Ba2MgAu3Sb4 in P-4m2 was studied in r2SCAN+rVV10, where its ε″ (interband, 0.5 eV) equals 22, its ε″ (interband, 0.75 eV) equals 12, its ε″ (interband, 1 eV) equals 8.9, its ε″ (interband, 1.25 eV) equals 8.1, its ε″ (interband, 1.5 eV) equals 11 and its ε″ (interband, 2 eV) equals 14.

cubic IrNbTa2 in Fm-3m was studied in rVV10, where its cell volume per atom equals 17.3 Å3/atom.

Within r²SCAN, orthorhombic IrRhY2Ge2 in Pmc21 is found to have a 4s orbital population per Ge atom (occupied states) of 1.3, a mean energy of the filled germanium 4s states measured from the Fermi level of -9.32 eV, a 4p orbital population per Ge atom (occupied states) of 2.9 and a mean energy of the filled germanium 4p states measured from the Fermi level of -3.36 eV.

Within G0W0+BSE, trigonal WAlLaO6 in P312 (remark: doubtful) is found to have a binding energy of the lowest zero-momentum exciton of 0.819 eV, an excitation energy of the lowest-lying bright excitonic state of 4.267 eV and a n at 589 nm including e–h interaction of 2.145.